formula & symmetry & case & method & remark & result \\
\hline
Cr$_{5}$Se$_{4}$Te$_{4}$ & C2/m & - & DFT (r2SCAN) & - & elastic constant (C44) 31.8 GPa; elastic constant (C55) 26.4 GPa; elastic constant (C66) 31.4 GPa; elastic constant (C15) -2.6 GPa; elastic constant (C25) 0.1 GPa; elastic constant (C35) 3.3 GPa \\
ordered Hg$_{0.5}$Zn$_{0.5}$Se & Pna2$_{1}$ & hole carriers & r2SCAN+SOC & The undoped crystal's own electrons and holes change the coefficient by 10 μV/K or more up to 10¹⁸ per cm³ at 600 K and up to 10¹⁹ at 900 K, and the second set's often at heavier doping and lower temperature too. Those values, of which some even have their sign reversed, hang on the gap, and on giving electrons and holes the same relaxation time. r2SCAN usually makes a gap too narrow. HSE06 gives these bands a gap of 0.97 eV & Seebeck coefficient at 600 K (doping 1e+18 per cm³) 456 μV/K; Seebeck coefficient at 600 K (doping 1e+19 per cm³) 392 μV/K; Seebeck coefficient at 600 K (doping 1e+20 per cm³) 210 μV/K; Seebeck coefficient at 600 K (doping 1e+21 per cm³) 83 μV/K \\
NaS2 & I-42d & - & DFT (r2SCAN) & - & bulk over shear modulus 2.35; longitudinal sound speed 4.09 km/s; transverse sound speed 2.13 km/s; mean sound speed 2.38 km/s; Debye temperature 251 K; minimum lattice thermal conductivity 0.58 W/(m K) \\
In$_{4}$MgSr & Immm & - & DFT (r2SCAN) & - & quadrupole coupling size (Mg) 5.07 MHz; highest NQR line (Mg) 1.34 MHz; field gradient Vzz (In) 3.70 ×10²¹ V/m²; field gradient's asymmetry (In) 0.13; quadrupole coupling size (In) 69.0 MHz; highest NQR line (In) 11.5 MHz \\